HfSnO₄ (space group Cmmm) / r²SCAN / unit cell volume (12 atoms): 147.6 Å³
FePd4Au (space group Pmmm) / PET-OMat-S (machine-learned potential) / unit cell volume (6 atoms): 91.86 Å³ / volume per atom: 15.31 Å³
K₂TlGaBr₆ (space group Fm3̄m) / GGA-PBEsol / unit cell volume (40 atoms): 1375 Å³
Ba₂CaAuO₆ (space group Fm3̄m) / r²SCAN / unit cell volume (Z = 4): 595.6 Å³ / volume per atom: 14.89 Å³
Sc₅Ni₃C₆ (space group Pmm2) / r²SCAN / unit cell volume: 169.8 Å³ / number of atoms in the cell: 14
Mg₃Ni₂CuH₃ (space group P3̄m1) / r²SCAN / unit cell volume (9 atoms): 93.96 Å³ / volume per atom: 10.44 Å³
K₂IBr₃ (space group C2/m) / GGA-PBEsol (remark: doubtful) / unit cell volume: 492.8 Å³ / number of formula units Z: 2
MgPt₃O₆ (space group Cmmm) / r²SCAN / unit cell volume: 224.0 Å³ / number of formula units Z: 2 / volume per atom: 11.20 Å³
potassium manganese trichloride (KMnCl₃) (space group P4/mbm) / r²SCAN (remark: not the ground state) / unit cell volume: 247.5 Å³ / number of atoms in the cell: 10
LiPuO2(AsO4) (space group P-1) / r²SCAN / unit cell volume: 255.2 Å³ / number of formula units Z: 2
PtPdNi₂ (space group R3m) / SevenNet-0 (machine-learned potential) / unit cell volume (hexagonal axes, 12 atoms): 161.1 Å³
HgSnAs2 (space group Cm) / GGA-PBEsol (remark: doubtful: it relaxed to a cell whose proportions differ from the given one's by over 8%) / unit cell volume: 227.8 Å³ / number of formula units Z: 2 / volume per atom: 28.48 Å³